* Cs3AgPo (P6_3/m): r2SCAN+rVV10 volume of the conventional unit cell (Z = 2) 489.8 Å³, volume per atom 48.98 Å³